DFT results

Mn3 Ti5 (P4/mmm)
functional: r2SCAN meta-GGA
reflectivity (450 nm): 53 %
reflectivity (550 nm): 53 %
reflectivity (633 nm): 54 %
reflectivity (650 nm): 55 %

Ta1 Ti3 (Pmm2)
functional: r2SCAN meta-GGA
reflectivity (450 nm): 53 %
reflectivity (550 nm): 56 %
reflectivity (633 nm): 58 %
reflectivity (650 nm): 57 %

Ca2InGa (P4/mmm)
functional: r2SCAN meta-GGA
reflectivity (450 nm): 55 %
reflectivity (550 nm): 61 %
reflectivity (633 nm): 72 %
reflectivity (650 nm): 72 %

ScMgSn2 (P4/mmm)
functional: r2SCAN meta-GGA
reflectivity (450 nm): 57 %
reflectivity (550 nm): 60 %
reflectivity (633 nm): 66 %
reflectivity (650 nm): 67 %

ThRhH6 (R-3m)
functional: r2SCAN meta-GGA
reflectivity (450 nm): 16 %
reflectivity (550 nm): 18 %
reflectivity (633 nm): 17 %
reflectivity (650 nm): 17 %